First-principles data

compound, space group, case, method, density of states within about 0.4 eV of the Fermi energy [states/eV per atom], spin polarization near the Fermi level [%], M_tot per cell [μB], maximum atom-resolved spin moment [μB]
Ti₂CrTa₃C₆, "P1̄, no. 2", "N-for-C substitution (next to 2 Cr, 3 Ta and 1 Ti), site fraction 1/12", DFT-PBEsol, 0.357, 4.44, 3.174, 1.501